Computed values

At the r²SCAN level, Ba2Pd2Sn [Immm] shows a ρλ figure of merit along the worst transport axis of 76.8 ×10⁻¹⁶ Ω m².
At the r2SCAN+rVV10 level, AsBa4P2 [I-42d] shows a Ba 5d projected DOS at the Fermi level (states/eV per Ba atom) of 0.29, an As 4s projected DOS at the Fermi level (states/eV per As atom) of 0.008, an As 4p projected DOS at the Fermi level (states/eV per As atom) of 1.98 and a P 3p projected DOS at the Fermi level (states/eV per P atom) of 1.77.
According to PBEsol, Co4NiRuTa4 [P4/mmm] has a mean atomic volume of 13.5 Å³ per atom.
At the r²SCAN level, Hf6O2N [P-31m] shows an enthalpy of formation of -1.71 eV/atom.
According to diffusion Monte Carlo on cohesion (with LDA's fixed nodes, against r2SCAN+rVV10), (NH4)2S5 [P21/c] has a DMC correction to E_coh of -0.07 eV/atom.
At the r2SCAN+U level, CoP2O6 [C2/c] shows a largest on-site spin moment (sphere-integrated) of 2.63 μB.
According to PBEsol+DMFT, NiPdZn10 [Imm2] (uniaxial strain ∥ [010]: +2.25%) has a largest long-lived d-shell local moment in the paramagnetic state of 0.043 μB, a max. instantaneous d moment of 0.868 μB and a quasiparticle mass enhancement 1/Z of 1.051.
At the r2SCAN+rVV10 level, CaHBr(001)/GdGaO3(001) shows a work of separation of 0.38 J/m2, a shortest film–substrate distance of 3.08 Å and a dipole potential step across the interface of -0.58 eV.
At the r²SCAN level, B2F10HPr [P21/m] shows a stiffness coefficient c46 of 9.9 GPa.
According to r2SCAN+rVV10, CuS3Sb [R-3] (calculated at 300 K) has a 50% thermal conductivity accumulation frequency of 46 cm⁻¹ and a 90% thermal conductivity accumulation frequency of 111 cm⁻¹.
At the r²SCAN level, TaCo [R-3m] shows a shortest Co–Co bond length of 2.39 Å, a shortest Ta–Co bond length of 2.52 Å and a shortest Ta–Ta bond length of 2.60 Å.
At the r²SCAN level, lithium peroxide (Li2O2) [P42/mnm] shows a DOS effective mass md* of the conduction band of 2.2 m0, a NC (300 K) of 7.9e+19 cm^-3, a gap to the next-higher conduction band of 0.00 eV, a hole eff. mass of 2.9 m0, a mh* (DOS) of 2.8 m0 and a valence band effective density of states Nv at 300 K of 1.2e+20 cm^-3.
At the HSE06 level, LaMg2ZnP3 [P63/mmc] shows a mean atomic volume of 22.7 Å³ per atom.
According to the study of a defect (r2SCAN, against HSE06's band edges), the hydrogen interstitial in perovskite calcium tin oxide has a mid-gap defect formation energy in the most favourable chemical-potential limit of 0.14 eV.
According to r2SCAN+U, Br8CeCs3Li2 [P-3m1] has a DOS effective mass md* of the conduction band of 19 m0, a NC (300 K) of 2.1e+21 cm^-3, an energy separation to the next conduction band of the same spin of 0.00 eV, a spin splitting between the conduction band edges of 0.86 eV, a mh* (DOS) of 17 m0 and a valence band effective density of states Nv at 300 K of 1.8e+21 cm^-3.
At the r²SCAN level, M'-terbium tantalate (calculated at 600 K) shows a percentage ratio of third-order to harmonic forces under classical thermal sampling of 20, a 100 × τ_4ph⁻¹/τ_total⁻¹ for heat-carrying modes of 9 and an off-diagonal contribution to lattice thermal conductivity in percent of 13.
At the r2SCAN+rVV10 level, Fm-3m Th(100) on Fm-3m LaSb(100) shows a work of separation of 1.42 J/m2, a shortest film–substrate distance of 3.24 Å and a contact potential difference of -0.612 eV.
According to r²SCAN, AsBaBiPd2 [P21/m] has a stiffness coefficient c55 of 30.0 GPa, a stiffness coefficient c66 of 18.2 GPa, a stiffness coefficient c15 of 7.1 GPa and a stiffness coefficient c35 of -1.3 GPa.
At the LAK level, Al4BGaP6 [P3m1] shows a calculated smallest valence-to-conduction band gap at the same k-point of 1.418 eV.
According to r2SCAN+rVV10, the HfS4Sn2(001) surface [Pnma] has a surface ionization potential of 4.24 eV.
According to PBEsol, Al4Sc3Si4Y [Cm] (remark: without LO-TO splitting) has a highest-frequency Γ mode without LO–TO splitting of 389 cm⁻¹.
At the DD-r2SCANH level, C8H6O2 [P21/c] shows a calculated smallest valence-to-conduction band gap at the same k-point of 5.312 eV.
According to r²SCAN, NbO2 [I41/amd] has a Young's modulus of 258 GPa.
According to r²SCAN, a neutral selenium-on-hafnium antisite defect (next to 2 S and 4 Se) in a sheet of HfSSe (supercell size: 36 atoms) has an electron affinity of 4.96 eV.